First-principles data

Compound, Symmetry, Functional, Result
C₈H₁₆CoO₁₂, P1̄, r2SCAN+U+rVV10, largest sphere-integrated spin magnetic moment 2.63 μB
Hf₄MnNiP₂, Pm, DFT-r2SCAN, largest sphere-integrated spin magnetic moment 2.58 μB
LaY₄Ag, P4/mmm, DFT-r2SCAN, largest sphere-integrated spin magnetic moment 0.30 μB
Sc₂CrFeSi₂C, Cm, DFT-r2SCAN, largest sphere-integrated spin magnetic moment 1.44 μB
Sr₃NiGe₂O₈, P3̄m1, r2SCAN+U, largest sphere-integrated spin magnetic moment 1.73 μB
MnZn6Al, P4/mmm, DFT-r2SCAN, largest sphere-integrated spin magnetic moment 3.71 μB
Sr₃Cu₂TaO₉, P3̄m1, DFT-r2SCAN, largest sphere-integrated spin magnetic moment 0.42 μB
AgSbF7, Pnma, DFT-r2SCAN, largest sphere-integrated spin magnetic moment 0.46 μB; energy of the lowest competing magnetic order relative to the lowest altermagnetic order -0.8 meV per magnetic atom
CuScTeO₆, P4₂nm, DFT-r2SCAN, largest sphere-integrated spin magnetic moment 1.03 μB; energy of the lowest competing magnetic order relative to the lowest altermagnetic order -46 meV per magnetic atom
CoTi₅N₆, C2/m, DFT-r2SCAN, largest sphere-integrated spin magnetic moment 2.13 μB
Ca₂BiMnO₆, P2₁/m, r2SCAN+U, largest sphere-integrated spin magnetic moment 3.38 μB; energy of the lowest competing magnetic order relative to the lowest altermagnetic order -16 meV per magnetic atom
CrTiTe₄, P2/m, r2SCAN+rVV10, largest sphere-integrated spin magnetic moment 2.98 μB
NbCo₂B, P2₁/c, DFT-r2SCAN, largest sphere-integrated spin magnetic moment 1.28 μB; energy of the lowest competing magnetic order relative to the lowest altermagnetic order -11 meV per magnetic atom
C₈H₂₂MnSi₂, P1̄, r2SCAN+rVV10, largest sphere-integrated spin magnetic moment 3.90 μB
FeCoGe₄, I4/mcm, DFT-r2SCAN, largest sphere-integrated spin magnetic moment 2.42 μB; avg. spin splitting (VBM − 1 eV to VBM) 0.057 eV; avg. spin splitting (CBM to CBM + 1 eV) 0.050 eV; max. current spin polarization P_max 0.0 %; energy of the lowest competing magnetic order relative to the lowest altermagnetic order 32 meV per magnetic atom
La₁₀In₃Sb₃, P6̄2m, DFT-r2SCAN, largest sphere-integrated spin magnetic moment 0.19 μB